DFT results

compound  symmetry  case  functional  remark  result
PdPtCu2  P4/mmm  -  r2SCAN  -  absolute value of the nuclear quadrupole coupling constant of copper 2.37 MHz; highest NQR transition frequency for Cu 1.19 MHz
YZrIr2Al  I-4m2  +2.4% uniaxial deformation along [001]  PBEsol  -  wavenumber of the lowest-lying optical phonon at the Brillouin zone centre (negative if imaginary) 89.25 cm^-1
iridium substitution for nickel at the NiSi(001)/Si(001) interface  -  1.12×10¹⁴ atoms/cm²  HSE06  an idealized interface; the same calculation in r2SCAN failed its lab check  ΔφBn, doped minus clean interface 0.01 eV
Gd(HF)(BF4)2F  P21/m  -  r2SCAN  -  energy above the ground-state hull 0.0 meV atom⁻¹; cohesive energy (E_coh) 5.22 eV atom⁻¹; density 3.81 g cm⁻³
Ta2O5  Pbam  -  r2SCAN  -  dE_g/dP 84.9 meV/GPa; theoretical change in band gap per unit volumetric strain -1.84 eV; theoretical rate of change of the minimum vertical gap with the natural logarithm of volume -1.84 eV; bulk modulus of elasticity 21.7 GPa
(2-12) Li6Cd5SnSb4 surface  P1  -  r2SCAN+rVV10  -  surface formation energy 0.6 J m-2
SrAu2F12  P-4m2  free carriers (electrons)  HSE06 with spin–orbit coupling  -  absolute Seebeck coefficient S(T = 300 K) at doping level N = 1e+18 cm⁻³ -586 μV K⁻¹; absolute Seebeck coefficient S(T = 300 K) at doping level N = 1e+19 cm⁻³ -389 μV K⁻¹; absolute Seebeck coefficient S(T = 300 K) at doping level N = 1e+20 cm⁻³ -212 μV K⁻¹; absolute Seebeck coefficient S(T = 300 K) at doping level N = 1e+21 cm⁻³ -91 μV K⁻¹
Si0.6B0.22Al0.18O1.8 glass  -  -  r2SCAN+rVV10  a learned potential made the glass; the cells have voids  high-frequency relative permittivity (ε∞) 2.19; static dielectric constant 4.05
IrSbAs  -  slab model of the (001) surface, ~9 Å thick, indexed on the ordered crystal's axes, outermost As replaced by Bi  PBEsol  -  mean nearest-neighbour distance 2.481 Å; height difference Δz between the highest and lowest atoms 8.045 Å; first-neighbor distance from a substitutional site to the film's host atoms 2.681 Å
K2Mg4Bi2TeSe  P21  -  r2SCAN+rVV10  -  shear modulus μ 17 GPa; Young's modulus 42 GPa
SrCu2O4  I41/a  -  r2SCAN  -  shear modulus μ 47.5 GPa; Young's modulus 126 GPa; Poisson coefficient 0.33; density 5.52 g cm⁻³; bulk modulus of elasticity 116 GPa; universal anisotropic index 1.6
Y2MgPt2  P4/mbm  -  r2SCAN  -  atomic volume 22 Å³ per atom
Ta(111) (Im-3m) on B6O(0001) (R-3m)  -  -  r2SCAN+rVV10  this method failed a lab check: work of separation  work per unit area to separate the interface into two free surfaces 4.10 J m-2
ZrNiCu4  F-43m  -  EAM (force field)  -  Hill-averaged shear modulus GH 54.60 GPa; Young's modulus (Voigt–Reuss–Hill average) 144.6 GPa; elastic stiffness c11 194.8 GPa; elastic stiffness c12 108.2 GPa; elastic stiffness c44 63.73 GPa; ν_VRH 0.324
FeB3  P21/m  -  r2SCAN  -  magnetic moment 0.0 μB per atom
Al on an InAlP2(001) substrate  -  -  r2SCAN  -  interfacial energy 0.803 J m-2
HfCrSi2  Pbam  -  r2SCAN  -  E_f -0.5 eV atom⁻¹
Ti3TaMn  C2/m  -  r2SCAN  -  (ρλ)_max (worst transport axis) 19.9 ×10⁻¹⁶ Ω m²
ordered Rb0.375K0.625H  R-3m  -  r2SCAN shifted to the HSE06 gap  -  optical absorption edge at 1 μm⁻¹ (direct transitions only) 4.12 eV; theoretical offset of the absorption onset above the band gap 0.13 eV; optical absorption edge at 10 μm⁻¹ (direct transitions only) 4.38 eV; absorption coefficient at 589 nm from direct transitions 0.00 per μm; ideal solar cell efficiency for a 0.5 μm thick absorber with direct absorption only 0.0 %
SrZnGa2  Cmcm  -  PBEsol  -  a 4.606 Å; b 10.63 Å; c lattice constant 6.750 Å; density 5.879 g cm⁻³; mean nearest-neighbour distance 2.770 Å
(10-2) CuGeO3 surface  P21/c  terminated by O over CuGeO, from the bulk band edges  HSE06  -  conduction band minimum below the vacuum level 4.6 eV
W(110) in contact with Sc2Si2O7(110)  -  -  r2SCAN+rVV10  this method failed a lab check: a work of adhesion's change between two substrates  reversible work per unit area to separate the interface into two free surfaces 1.30 J m-2; adhesion energy Wad (capped at twice the metal's surface energy) 1.30 J m-2; Young's contact angle 132 °
NiSc6Br10  P-1  -  r2SCAN+rVV10  -  dE_g/dP -52.1 meV/GPa; theoretical change in band gap per unit volumetric strain 1.51 eV; bulk modulus of elasticity 28.9 GPa
ordered Ga0.5Al0.5I2  P212121  -  r2SCAN with the gap of HSE06, with independent particles  -  Im(ñ) of the film at 193 nm 1.17; real part of the film's complex refractive index at 193 nm 2.14
C10H3Br2Cl2IN2  P1  -  r2SCAN+rVV10  -  occupation n_5p per I atom 4.8; band center ε_5p − E_VBM of occupied I states -1.40 eV; occupation n_4p per Br atom 5.0; band center ε_4p − E_VBM of occupied Br states -2.41 eV; occupation n_3p per Cl atom 5.0; band center ε_3p − E_VBM of occupied Cl states -3.02 eV
MnFeCrO4  P4122  -  r2SCAN+U  -  energy above the ground-state hull 0.0 meV atom⁻¹; density 4.91 g cm⁻³
InP(100) (F-43m) on KMnF3(100) (Pm-3m)  -  -  r2SCAN+rVV10  -  work per unit area to separate the interface into two free surfaces 0.800 J m-2; minimum atom–atom distance between film and substrate 2.21 Å; interfacial dipole 0.573 eV
SrGa4Al3  P4/mmm  -  r2SCAN  -  absolute value of the nuclear quadrupole coupling constant of gallium 17.7 MHz; highest NQR transition frequency for Ga 8.86 MHz
Ga3AlN3P  Pm  Zn substituting for Ga (site 1 of 3), 1 in 12  MS-B86bl  doubtful  net magnetic moment of the simulation cell (spin only) 0.259 Bohr magnetons; max. atomic spin moment ms 0.031 Bohr magnetons
T2-MgAl2C2  -  -  r2SCAN  -  √⟨u_c²⟩ of Mg at 298 K 0.080 Å; rms thermal displacement of Mg atoms normal to the c axis at 298 K 0.091 Å; √⟨u_c²⟩ of Al at 298 K 0.066 Å; rms thermal displacement of Al atoms normal to the c axis at 298 K 0.060 Å; √⟨u_c²⟩ of C at 298 K 0.073 Å; rms thermal displacement of C atoms normal to the c axis at 298 K 0.063 Å
Y2Co3AlGe4  P-4m2  -  r2SCAN  -  occupation n_4s per Ge atom 1.3; occupied Ge 4s band center relative to the Fermi level -9.26 eV; occupation n_4p per Ge atom 3.0; occupied Ge 4p band center relative to the Fermi level -3.60 eV
Sc2AuGa3  P3m1  -  r2SCAN  -  total DOS at the Fermi energy calculated with SOC 0.20 per eV per atom